Calculated properties

crystal	symmetry	functional	result
Br4 Np1 O2 Rb2	C2/m, No. 12	r2SCAN+U	conventional cell volume 571.3 Å³; number of atoms in the cell 18
Pt2 Se6 Sn1	P-3m1, No. 164	r2SCAN+D3(BJ)	conventional cell volume 205.0 Å³; number of formula units Z 1
Sc4PdCu2Al	R-3m	DFT-r2SCAN	conventional cell volume (hexagonal axes, Z = 3) 428.9 Å³
chalcopyrite AgAlS₂	I-42d, No. 122	DFT-r2SCAN	conventional cell volume (16 atoms) 338.6 Å³
Bi2 Ho1 I1 O4	P4/mmm, No. 123	DFT-PBEsol	conventional cell volume 143.7 Å³; number of atoms in the cell 8
As1 Se1 Ta1	P4/nmm, No. 129	DFT-PBEsol	conventional cell volume 108.3 Å³; number of formula units Z 2; volume per atom 18.04 Å³
Cd1 Sb4 Sn2 Zn1	Fmm2, No. 42	MACE-MPA-0 (machine-learned potential)	conventional cell volume 1088 Å³; number of atoms in the cell 32
F1 Na3 S1	Pnma, No. 62	r2SCAN+rVV10	conventional cell volume 339.4 Å³; number of formula units Z 4
Te3 Th1	P2₁/m, No. 11	rev-vdW-DF2	conventional cell volume (8 atoms) 281.2 Å³
Ba2CuScO4	P4/mmm	DFT-r2SCAN	conventional cell volume 135.8 Å³; number of atoms in the cell 8
In3 S5 Tl1	C2/m, No. 12	r2SCAN+rVV10	conventional cell volume 853.2 Å³; number of formula units Z 4
ReMoO6	P4/mnc	DFT (LDA)	conventional cell volume 209.6 Å³; number of atoms in the cell 16
Cl3 Cr1 F1 Tl2	Immm, No. 71	DFT-HSE06	conventional cell volume (14 atoms) 360.3 Å³
I6 Na1 Ta1	C2/m, No. 12	PET-OMat-S+D3(BJ) (machine-learned potential)	conventional cell volume (16 atoms) 605.6 Å³
Ge1 Pt7	I4mm, No. 107	DFT-r2SCAN	conventional cell volume 249.0 Å³; number of formula units Z 2
As1 O6 Sb3	P2₁3, No. 198	DFT-HSE06	conventional cell volume (40 atoms) 1066 Å³
Co3 Fe1 Mn2 Si2	P-4m2, No. 115	r2SCAN+rVV10	conventional cell volume (Z = 1) 85.92 Å³; volume per atom 10.74 Å³
I2 Te1	P4₂/mnm, No. 136	r2SCAN+D3(BJ)	conventional cell volume (Z = 2) 295.0 Å³
Au1 Cu6 Sn1	P4/mmm, No. 123	DFT-PBE	conventional cell volume 113.3 Å³; number of formula units Z 1
Bi1 I6 Na2 Rb1	R3, No. 146	r2SCAN+rVV10	conventional cell volume (hexagonal axes) 1259 Å³; number of formula units Z 3
Ag1 Hg1 N1 O3	Cm, No. 8	HSE06+D3	conventional cell volume 185.9 Å³; number of atoms in the cell 12
Cs2 I6 Li1 Pu1	C2/m, No. 12	r2SCAN+rVV10	conventional cell volume (Z = 2) 853.0 Å³; volume per atom 42.65 Å³
TeSe2	C2	optB88-vdW	conventional cell volume 171.2 Å³; number of atoms in the cell 6
Ge1 N8 Si2 Sn3	Pm, No. 6	PET-OMAD-S (machine-learned potential)	conventional cell volume 191.7 Å³; number of formula units Z 1
FeO	C2/c	DFT-HSE06	conventional cell volume 81.52 Å³; number of formula units Z 4
Cd1 Pt1 Sn1	F-43m, No. 216	MS-PBEl	conventional cell volume 258.9 Å³; number of atoms in the cell 12
C1 Pu1 Ru3	Pm-3m, No. 221	DFT-r2SCAN	conventional cell volume (Z = 1) 71.48 Å³; volume per atom 14.30 Å³
M'-LuTaO4	P2/c	PET-OMat-S (machine-learned potential)	conventional cell volume 150.8 Å³; number of formula units Z 2
Cl6 Cs2 In1 Li1	R-3m, No. 166	DFT (LDA)	conventional cell volume (hexagonal axes, Z = 6) 1527 Å³; volume per atom 25.45 Å³
B2 RuZr	Pm-3m, No. 221	DFT-PBE	conventional cell volume (2 atoms) 34.92 Å³
Cs2 K1 Nb3 O9	P3m1, No. 156	DFT-r2SCAN	conventional cell volume 217.6 Å³; number of formula units Z 1
CsNaSe	P-6m2	PET-OMAD-S (machine-learned potential)	conventional cell volume 104.3 Å³; number of atoms in the cell 3